DFT results

When Mg1 Se1 Te1 Zn1 (space group No. 160) is calculated with r²SCAN+rVV10, the density is 4.51 g cm⁻³, the energy above the lowest-energy combination of other phases is 38 meV/atom and the cohesive energy of the solid is 3.14 eV per atom.

We ran r²SCAN+rVV10 on glassy CaSiON (22.6 at.% Ca, 22.6 at.% Si, 28.5 at.% O and 26.3 at.% N) (remark: a learned potential made the glass) and found that its density is 2.993 g cm⁻³, its E is 107.478 GPa, its mean coordination of the cations is 5.022, its mean nearest-neighbour bond distance is 2.145 Å and its E_form is -2.284 eV per atom.

When Ca2 N1 Na5 (space group No. 164) is calculated with r²SCAN+rVV10, the density is 1.39 g cm⁻³, the energy above the lowest-energy combination of other phases is 8 meV/atom, the cohesive energy of the solid is 2.20 eV per atom and the DOS at EF is 0.39 per eV per atom.

We ran HSE on Al1 Cu1 I4 (space group No. 82) and found that its density is 4.107 g cm⁻³, its average nearest-neighbor distance ⟨dNN⟩ is 2.571 Å and its average bond length from Al to its 4 closest atoms is 2.556 Å.

Experiment gives As1 In1 (F-43m) a density of 5.68 g/cm³ (300 K). Experiment gives As1 In1 (zincblende, F-43m) a cohesive energy of 144 kcal/mol. We ran r²SCAN+rVV10 on As1 In1 (space group No. 136) and found that its density is 5.31 g cm⁻³, its energy above the lowest-energy combination of other phases is 78 meV/atom and its cohesive energy of the solid is 3.14 eV per atom.

We ran r²SCAN on Ba2In3Ga5 (space group P-4m2) and found that its density is 6.32 g cm⁻³.

We ran r²SCAN+rVV10 on glassy aluminum titanium oxide (Ti/(Al+Ti) = 0.46) (remark: a learned potential made the glass) and found that its density is 3.551 g cm⁻³, its E is 140.502 GPa, its mean coordination of the cations is 5.117, its mean nearest-neighbour bond distance is 1.877 Å and its E_form is -3.248 eV per atom.

We ran r²SCAN on Fe1 Nb2 V1 (space group No. 123) and found that its density is 8.04 g cm⁻³.

We ran r²SCAN+rVV10 on glassy AlZrSiON (24.8 at.% Al, 13.7 at.% Zr, 2.9 at.% Si, 35.2 at.% O and 23.4 at.% N) (remark: a learned potential made the glass) and found that its density is 4.053 g cm⁻³, its E is 157.807 GPa, its mean coordination of the cations is 4.870, its mean nearest-neighbour bond distance is 1.972 Å and its E_form is -2.503 eV per atom.

When Bi1 S6 Y3 (space group No. 11) is calculated with r²SCAN, the density is 4.62 g cm⁻³, the energy above the lowest-energy combination of other phases is 24 meV/atom and the cohesive energy of the solid is 5.13 eV per atom.

We ran GGA-PBEsol on As1 B2 N1 (space group No. 160) and found that its density is 4.774 g cm⁻³, its average nearest-neighbor distance ⟨dNN⟩ is 1.717 Å, its unit cell dimension a is 3.007 Å, its c-axis lattice parameter is 29.47 Å and its average As-site bond length (4 nearest neighbors) is 1.957 Å.

When O5 Sc2 Sn2 (space group No. 15) is calculated with r²SCAN+rVV10, the density is 4.89 g cm⁻³, the energy above the lowest-energy combination of other phases is 69 meV/atom and the cohesive energy of the solid is 6.05 eV per atom.

When B6 C8 Mg3 (space group No. 173) is calculated with r²SCAN, the density is 2.36 g cm⁻³, the energy above the lowest-energy combination of other phases is 44 meV/atom and the cohesive energy of the solid is 6.23 eV per atom.

We ran r²SCAN on NaNbO2 (space group P63/mmc) and found that its density is 5.65 g cm⁻³, its energy above the lowest-energy combination of other phases is -90 meV/atom and its cohesive energy of the solid is 5.76 eV per atom.

Measurements on Be1 N2 Si1 (wurtzite, P63mc) find a density of 3.24 g/cm³ (X-ray density). When Be1 N2 Si1 (space group No. 29) is calculated with r²SCAN, the density is 3.153 g cm⁻³, the average nearest-neighbor distance ⟨dNN⟩ is 1.704 Å, the unit cell dimension a is 4.983 Å, the length of lattice vector b is 5.885 Å and the c-axis lattice parameter is 4.678 Å.

We ran HSE06+D3 on Mn2 Se1 Te2 (space group No. 194) and found that its density is 6.56 g cm⁻³.

We ran r²SCAN+rVV10 on amorphous Si oxynitride with 64% N (remark: a learned potential made the glass) and found that its density is 2.90 g cm⁻³.

When Ba2 Ga6 Ir1 (space group No. 164) is calculated with r²SCAN (remark: elastically unstable), the density is 6.85 g cm⁻³.

We ran r²SCAN+rVV10 on glassy Hf-Si-O (cation ratio Hf:Si = 75:25) (remark: a learned potential made the glass) and found that its density is 7.56 g cm⁻³.

We ran r²SCAN+rVV10 on amorphous Al36La36Hf22Ti6 oxide (remark: a learned potential made the glass) and found that its density is 5.913 g cm⁻³, its E is 105 GPa, its mean coordination of the cations is 5.79, its mean nearest-neighbour bond distance is 2.183 Å and its E_form is -3.55 eV per atom.

When Al3 Pd2 U1 (space group No. 191) is calculated with r²SCAN, the density is 8.33 g cm⁻³, the energy above the lowest-energy combination of other phases is -31 meV/atom, the cohesive energy of the solid is 4.80 eV per atom and the DOS at EF is 0.31 per eV per atom.

We ran r²SCAN on GeSiO4 (space group C2221) and found that its density is 3.18 g cm⁻³, its energy above the lowest-energy combination of other phases is 51 meV/atom and its cohesive energy of the solid is 5.69 eV per atom.

When Lu1 S8 Ta2 Y1 (space group No. 10) (superlattice with a 1 + 1 repeat) is calculated with HSE06+D3, the density is 5.266 g cm⁻³, the average nearest-neighbor distance ⟨dNN⟩ is 2.476 Å, the unit cell dimension a is 6.471 Å, the length of lattice vector b is 3.623 Å, the c-axis lattice parameter is 11.87 Å and the lattice angle β of the conventional cell is 90.78 deg.

When amorphous Mg35Al31Si18Y16 oxide is calculated with a learned potential, the density is 3.264 g cm⁻³, the total atomic number density is 80.733 atoms/nm³ and the average cation CN is 4.772.

When Ag8Mg3Ga4MoF28 (space group Pm) is calculated with r²SCAN, the density is 5.33 g cm⁻³, the energy above the lowest-energy combination of other phases is 65 meV/atom and the cohesive energy of the solid is 4.02 eV per atom.

When Ge53Te (space group F-43m) is calculated with r²SCANh, the density is 5.25 g cm⁻³ and the energy above the lowest-energy combination of other phases is 47 meV/atom.

We ran r²SCAN on CsBa2W2ReO12 (space group C2/c) and found that its density is 5.89 g cm⁻³, its energy above the lowest-energy combination of other phases is 16 meV/atom and its cohesive energy of the solid is 6.05 eV per atom.

We ran r²SCAN on SrCuAsSe3 (space group P21/m) and found that its density is 5.39 g cm⁻³.

When amorphous Ge17Se83 is calculated with r²SCAN+rVV10 (remark: a learned potential made the glass), the density is 4.16 g cm⁻³.

When glassy silicon lanthanum tantalum oxide (La/(Si+La+Ta) = 0.41, Ta/(Si+La+Ta) = 0.13) is calculated with a learned potential, the density is 4.861 g cm⁻³, the total atomic number density is 67.957 atoms/nm³ and the average cation CN is 5.617.

We ran r²SCAN+U on F6 Fe1 Li1 (space group No. 102) (remark: elastically unstable) and found that its density is 3.20 g cm⁻³.

We ran r²SCAN on double perovskite Sr2InOsO6 and found that its density is 7.29 g cm⁻³, its energy above the lowest-energy combination of other phases is -38 meV/atom and its cohesive energy of the solid is 5.35 eV per atom.